First-principles data

weberite-type TaLa3O7 (110) by r²SCAN => surface energy 1.01 J/m²
Ba3MgTiWO9 (P63mc) by r²SCAN => incompressibility 120 GPa
orthorhombic Zn6IrRh5 (Cmmm) by r²SCAN => CIELAB lightness L* 73, a* value -1, b* -4, chroma in the CIE L*a*b* colour space 4
CaZr2Ir2 (I4/mmm), (101) surface by r²SCAN => surface energy 1.52 J/m²
orthorhombic AlPd2Tm6 (Immm) by r²SCAN => width of the photon-energy interval showing hyperbolic behaviour 0.00 eV, metric chroma (C*) 2, CIELAB L* 79, colour coordinate a* 2, b* value 1, lowest plasma energy ħω_p over all polarisations 1.51 eV
rhombohedral Lu6MoO12 (R-3), -3% uniaxial strain along [0001], other dimensions held by HSE06 => computed smallest valence-to-conduction band gap at the same k-point 3.393 eV
triclinic Ru2Bi4O11 (P-1) by r²SCAN => incompressibility 107 GPa
trigonal MoW3S5Se3 (P3m1), +1.6% strain applied along the [11-20] axis by r²SCAN+D3(BJ) (remark: without LO-TO splitting) => highest-frequency Γ mode without LO–TO splitting 463 cm⁻¹
Sr3Ga2Sn2 (Immm) by r²SCAN => DOS at EF 0.27 per eV per atom
rhombohedral FeNiO3 (R3), T = 300 K by r²SCAN+U => phonon thermal conductivity 12 W/mK, lattice thermal conductivity κl in the absence of isotopic disorder 12 W/mK, lattice thermal conductivity of a polycrystal with 100 nm grains 7.3 W/mK, lattice thermal diffusivity (D_lat) 3.6 mm²/s, volumetric heat capacity at constant volume 3.28 MJ/(m³ K), anharmonic linewidth/frequency (heat-capacity-weighted, %) 1.4
trigonal V2MnBaLi2O8 (P-3) by r²SCAN+U => Ba 5p PDOS per atom integrated over occupied states 5.9, centroid of the occupied Ba 5p PDOS (E_VBM = 0) -11.52 eV, Mn 3d PDOS per atom integrated over occupied states 5.1, centroid of the occupied Mn 3d PDOS (E_VBM = 0) -2.13 eV, V 3d PDOS per atom integrated over occupied states 3.0, centroid of the occupied V 3d PDOS (E_VBM = 0) -4.24 eV
elpasolite ScNaK2F6 (Fm-3m) by r²SCAN => me* 18.00 m_e
tetragonal AuPdSrGe2 (I-4m2) by r²SCAN => Pd 4d PDOS per atom integrated over occupied states 9.4, EF-referenced center of mass of the occupied Pd 4d partial DOS -3.10 eV, Au 5d PDOS per atom integrated over occupied states 9.6, EF-referenced center of mass of the occupied Au 5d partial DOS -5.18 eV, Ge 4s PDOS per atom integrated over occupied states 1.6, EF-referenced center of mass of the occupied Ge 4s partial DOS -8.77 eV
orthorhombic NiErB4 (Pbam) by r²SCAN => ε2 at 0.5 eV excluding the intraband (Drude) term 51, ε2 at 0.75 eV excluding the intraband (Drude) term 41, ε2 at 1 eV excluding the intraband (Drude) term 24, ε2 at 1.25 eV excluding the intraband (Drude) term 17, ε2 at 1.5 eV excluding the intraband (Drude) term 13, ε2 at 2 eV excluding the intraband (Drude) term 12
tetragonal SnCu4La2Ge3 (P-4m2) by r²SCAN => lanthanum 5d density of states at the Fermi energy per eV per lanthanum atom 0.48, lanthanum 4f density of states at the Fermi energy per eV per lanthanum atom 0.093, copper 3d density of states at the Fermi energy per eV per copper atom 0.14, tin 5s density of states at the Fermi energy per eV per tin atom 0.070, tin 5p density of states at the Fermi energy per eV per tin atom 0.33, germanium 4s density of states at the Fermi energy per eV per germanium atom 0.039
CaMgAu2Al2 (P-3m1) by r²SCAN => ρ × λ (worst axis) 31.4 ×10⁻¹⁶ Ω m²
orthorhombic Pt2SrAs2 (Pbcn) by HSE06 => V/N 21.9 Å³/atom
hexagonal Ga2CuAgO4 (P-6m2), V_Ag^× center, in the silver-rich limit by r²SCAN => formation energy 0.23 eV
SiGe(110) covered by HfGe by r²SCAN => specific interfacial energy 1.19 J/m²
TbH2Br (R-3m), at 300 K by r²SCAN+rVV10 => size of cubic forces relative to harmonic forces in per cent for classical thermal motion 19, percentage of the inverse lifetime of heat-carrying phonons due to four-phonon collisions 6, tunnelling contribution as a percentage of thermal conductivity 1
Ni8GaAl (Amm2) by r²SCAN => net magnetization 0.30 μB per atom
tetragonal Al3Ru4Mo (P4/mmm) by PBEsol+DMFT => largest paramagnetic-state d-shell local moment at long times 0.079 μB, maximum instantaneous local moment of a d shell 1.699 μB, mass enhancement m*/m 1.123
rhombohedral Pt6Pd3Ca2Sr (R-3m) by r²SCAN => Fermi-level DOS including spin-orbit effects 0.57 per eV per atom
monoclinic AuRhBa4Cl2 (P2/m) by HSE06 => computed VBM–CBM gap 0.00 eV